Simulation summary

r²SCAN+D3(BJ) run on Ga3Se2Te (Cm, No. 8), (001) plane strained biaxially by -0.5% finished: E_strain = 0.280 meV/atom, mean in-plane normal stress in the tension-positive convention = -0.340 GPa
MACE-MPA-0 (machine-learned potential) run on K2SSbScTe3 (Pm, No. 6), ε_[001] = -2.4%, uniaxial finished: E_strain = 2.389 meV/atom, stress along the uniaxial loading direction (positive for tension) = -0.967 GPa
SCAN run on ordered Si0.25Ge0.75 (P3m1, No. 156), (0001) plane strained biaxially by -1.5% finished: E_strain = 6.462 meV/atom, mean in-plane normal stress in the tension-positive convention = -3.189 GPa
MACE-MPA-0 (machine-learned potential) run on ordered BaIn2.5Al1.5 (P-4m2, No. 115), (001) plane strained biaxially by +1.5% finished: E_strain = 1.917 meV/atom, mean in-plane normal stress in the tension-positive convention = 0.701 GPa
GFN1-xTB (tight binding) run on ordered Ga0.4Al0.6P (Cm, No. 8), ε_[100] = -0.75%, uniaxial finished: E_strain = 0.431 meV/atom, stress along the uniaxial loading direction (positive for tension) = -0.860 GPa
PET-OMAD-S+D3(BJ) (machine-learned potential) run on AlCuHg2Te4 (Pmn21, No. 31), ε_[100] = -3%, uniaxial finished: E_strain = 3.743 meV/atom, stress along the uniaxial loading direction (positive for tension) = -1.389 GPa
MACE-MPA-0 (machine-learned potential) run on Ir3Ru3V2 (R-3m, No. 166), under +3.6% shear between [0001] and [11-20] finished: E_strain = 9.342 meV/atom, shear stress σs = 5.880 GPa
PBEsol run on Sr3CaBr8 (I4/mmm), +3% uniaxial strain along [001] finished: E_strain = 5.137 meV/atom, stress along the uniaxial loading direction (positive for tension) = 1.707 GPa
LDA run on CdPb3Se4 (C2/m, No. 12), -2.25% (010) biaxial strain, out-of-plane dimension fixed finished: E_strain = 12.48 meV/atom, mean in-plane normal stress in the tension-positive convention = -3.595 GPa
PET-OMat-S (machine-learned potential) run on ordered TiP0.5Sb0.5 (P63/mmc, No. 194), ε_[11-20] = -2%, uniaxial finished: E_strain = 3.379 meV/atom, stress along the uniaxial loading direction (positive for tension) = -2.921 GPa
SevenNet-0 (machine-learned potential) run on Pb3Cd2Se5 (R-3m), +1% uniaxial strain along [11-20] finished: E_strain = 0.336 meV/atom, stress along the uniaxial loading direction (positive for tension) = 0.395 GPa
r2SCAN run on CaMg2Sb2 (P-3m1), +1.5% uniaxial strain along [11-20], other dimensions held finished: E_strain = 1.660 meV/atom, stress along the uniaxial loading direction (positive for tension) = 1.258 GPa
rSCAN run on CuInSe2 (P-4m2), -1.5% biaxial strain in the (001) plane finished: E_strain = 2.212 meV/atom, mean in-plane normal stress in the tension-positive convention = -1.002 GPa
PET-MAD-S 1.6 (machine-learned potential) run on NiS6Ti3 (R-3, No. 148), (0001) plane strained biaxially by +1.6% finished: E_strain = 4.681 meV/atom, mean in-plane normal stress in the tension-positive convention = 2.696 GPa
PET-OMat-S (machine-learned potential) run on MnGaGe (P4/nmm), -3.6% biaxial strain in the (100) plane finished: E_strain = 23.44 meV/atom, mean in-plane normal stress in the tension-positive convention = -7.696 GPa
MEAM (force field) run on Mn7Ni (Pmmm), +4.5% biaxial strain in the (001) plane finished: E_strain = 13.88 meV/atom, mean in-plane normal stress in the tension-positive convention = 3.198 GPa